First-principles data

## Ba4OSb2 (space group I4mm), temperature: 500
Boltzmann equation in r2SCAN+rVV10 results
Tr(κ_L)/3 at 500 K from DFT (r2SCAN) and the Boltzmann transport equation: 0.80 W m⁻¹ K⁻¹
smallest eigenvalue of the κ_L tensor at 500 K (r2SCAN-BTE): 0.66 W m⁻¹ K⁻¹
lattice thermal conductivity anisotropy ratio κ_max/κ_min at 500 K (BTE, r2SCAN): 1.33
average phonon linewidth-to-frequency ratio at 500 K from the Boltzmann transport equation with r2SCAN: 6.90 %
relative coherence contribution to the lattice thermal conductivity at 500 K (BTE, r2SCAN): 16.62 %